Compound, Space group, Case, Method, Remark, Result, measured
beta-ErH₂, Fm3̄m, -, r2SCAN meta-GGA, -, bulk elastic modulus 93 GPa, -
Ba₂Pd₄ZnSn₃, P4̄m2, -, r2SCAN meta-GGA, -, absolute value of the nuclear quadrupole coupling constant of zinc 13.2 MHz; position of the highest-frequency peak in the zinc NQR spectrum 3.96 MHz, -
a-Hf₀.₆₇Ti₀.₂₅Ta₀.₀₈O₂.₀₄, -, -, r2SCAN+rVV10, a learned potential made the glass, Cahill minimum lattice thermal conductivity at 300 K 0.95 W/(m·K); Cahill–Pohl κ_min in the high-temperature limit 1.1 W/(m·K); longitudinal acoustic velocity 4.86 km/s; shear-wave velocity VS 2.59 km/s, -
Sr₂CaP₂, Ibam, "Eu dopant on a Ca site, under the most favorable growth conditions for the defect", r2SCAN+rVV10 with HSE06 band edges, -, E_form at the VBM (q = +1) -0.16 eV; E_form at the VBM (q = 0) 0.22 eV; E_form at the VBM (q = -1) 2.27 eV, -
BaFe₂H₆, -, "film, in (101̄1) orientation,, ~9 Å thick, indexed on the ordered crystal's axes", r2SCAN meta-GGA, -, calculated energy band gap 0.00 eV, -
CuCo2(PO4)2, P-1, -, r2SCAN+U and HSE06, -, highest polar LO phonon frequency 1169 cm-1, -
Ba₂SnF₈, C2/m, -, HSE06 hybrid DFT, -, calculated energy band gap 6.73 eV, -
Ba₃AlSi₂, P2₁/c, -, r2SCAN meta-GGA, -, average Bader volume of Ba 32.8 Å³; average Bader volume of Al 18.2 Å³; average Bader volume of Si 49.0 Å³, -
BiCu₂InTe₄, I4̄, -, r2SCAN+rVV10, -, D_calc 6.32 g/cm^3; energy above the convex hull of competing phases 97 meV atom⁻¹; cohesive energy 3.10 eV/atom, -
NaIn3S5, Pbam, -, r2SCAN meta-GGA, -, calculated minimum direct energy gap 1.85 eV, -
(110) Sc₂Cr₄Al₃C₃ surface, C2/c, "outermost layer C, subsurface Sc", r2SCAN meta-GGA, -, workfunction 3.86 eV, -
HfRuSn, F-43m, -, DFT-LDA, without LO-TO splitting, highest optical phonon frequency at Γ 174 cm-1, -
Mo₂N(101) (I4₁/amd)/CaF₂(111) (Fm3̄m), -, -, r2SCAN+rVV10, -, minimum interfacial distance 2.17 angstrom; interface dipole potential step ΔV 1.31 eV, -
Co₂Fe, C2/c, uniaxially strained by +2.4% along [010], DFT (PBEsol), -, lowest ω_opt(Γ) (< 0 if imaginary) 82.10 cm-1, -
YPd₄Si₂, P4₂/mnm, -, r2SCAN meta-GGA, -, volume 16.2 Å³/atom, -
Ba₂CrTaSe₆, C2/m, -, r2SCAN+rVV10 shifted to the HSE06 gap, -, refractive index along the b axis at 589 nm 3.38; index of refraction at 4° to the a-axis for a wavelength of 589 nm 3.92; refractive index at 589 nm nearly normal to the ab plane 4.46, -
KBeSb, P6₃/mmc, -, r2SCAN meta-GGA, -, conduction-band effective mass 0.49 mₑ, -
Sr₃Cu₂In₉, Immm, -, r2SCAN meta-GGA, -, unscreened plasma energy of the conduction electrons 4.20 eV; minimum unscreened plasma energy over polarizations 3.69 eV; lowest plasmon energy 11.27 eV; negative of the ratio of the real to the imaginary part of the permittivity at 633 nm 0.14; total solar absorptance of an opaque surface 35 %; T_vis of a 10 nm film 18 %, -
CoNi₂Ga₂Ge, Amm2, -, r2SCAN meta-GGA, -, energy above the convex hull of competing phases 15 meV atom⁻¹; DOS at the Fermi level 0.31 per eV per atom, -
Sr₂InSbO₆, C2/m, -, r2SCAN meta-GGA, -, distance to the convex hull 0.0 meV atom⁻¹; cohesive energy 4.98 eV/atom; D_calc 6.30 g/cm^3; energy of formation including the spin-orbit interaction -2.414 eV/atom, "Sr2InSbO6 (cubic, Fm-3m): density 6.34 g/cm³"
Sr₂In₂O₅, C2/m, -, r2SCAN meta-GGA, -, Froehlich coupling parameter of the electron polaron 1.44; conduction-band polaron binding energy 89 meV; polaron effective mass m*p (electron) 0.38 mₑ; average LO phonon energy 61 meV, -
Cr₂Ga₀.₇₅Ge₀.₂₅C, P6₃/mmc, chemically disordered alloy, r2SCAN meta-GGA, -, mean abs. μ_spin in Cr spheres 1.83 Bohr magnetons; mean abs. μ_spin in Ga spheres 0.09 Bohr magnetons; mean abs. μ_spin in Ge spheres 0.12 Bohr magnetons, -
Mn5Al, C2/m, "wavelength: 633, thickness: 10", "r2SCAN, for the best-conducting or the mean polarisation", above a zero of ε1 at 1.47 eV that is too damped to count, first plasmon energy Ep (best-conducting or mean polarisation) 15.11 eV, -
Nb₂IrZn, Pmmm, -, r2SCAN meta-GGA, -, unscreened plasma energy of the conduction electrons 5.81 eV; minimum unscreened plasma energy over polarizations 5.72 eV; lowest plasmon energy 14.92 eV; total solar absorptance of an opaque surface 38 %; T_vis of a 10 nm film 20 %; hyperbolic window width 0.00 eV, -
NiMnO₂F₂, P2/c, -, r2SCAN+U shifted to the HSE06 gap, -, direct optical absorption onset E_onset at 1 μm⁻¹ 3.58 eV; calculated E_onset − Eg 0.15 eV; direct optical absorption onset E_onset at 10 μm⁻¹ 4.10 eV; direct contribution to the absorption coefficient at 589 nm 0.00 per μm; ideal solar cell efficiency for a 0.5 μm thick absorber with direct absorption only 0.9 %, -
CuSi, P6₃/mmc, -, HSE06 hybrid DFT, doubtful, density of states within about 0.2 eV of the Fermi energy 0.306 states/eV per atom, -
(110) GeSe₂S surface, Cc, -, r2SCAN meta-GGA, -, specific surface energy 0.30 J m-2, -
monazite-type BiPO₄, -, temp. 300 K, r2SCAN meta-GGA, -, median mean free path of heat carriers 2.6 nm; median heat-carrier speed 1.9 km/s; τ_median of heat-conducting phonons 2.0 ps, -
Bi₃InSe₆, R3m, holes, r2SCAN + spin-orbit coupling, "The undoped crystal's own electrons and holes change the coefficient by 10 μV/K or more up to 10¹⁸ per cm³ at 300 K, up to 10¹⁹ at 600 K and up to 10²⁰ at 900 K, and the second set's often at heavier doping and lower temperature too. Those values, of which some even have their sign reversed, hang on the gap, and on giving electrons and holes the same relaxation time. r2SCAN usually makes a gap too narrow. HSE06 gives these bands a gap of 0.29 eV", "S (900 K, doping 1e+18 cm⁻³) -98 μV/K; S (900 K, doping 1e+20 cm⁻³) 213 μV/K; S (900 K, doping 1e+21 cm⁻³) 138 μV/K", -
FePd₆, R3̄m, -, r2SCAN meta-GGA, the magnetic order is undecided, magnetic moment per atom 0.68 μ_B/atom, -
Hg₂CdO₂(SeO₄), P1̄, -, r2SCAN meta-GGA, -, Froehlich coupling parameter of the electron polaron 2.09; conduction-band polaron binding energy 70 meV; polaron effective mass m*p (electron) 0.61 mₑ; hole Fröhlich parameter αh 5.25; polaron binding energy for holes 185 meV; average LO phonon energy 33 meV, -
CuP₃O₉, Cc, -, r2SCAN meta-GGA, -, stiffness coefficient c11 139 GPa; stiffness coefficient c12 49.9 GPa; stiffness coefficient c13 24.9 GPa; stiffness coefficient c22 159 GPa; stiffness coefficient c23 47.0 GPa; stiffness coefficient c33 108 GPa, -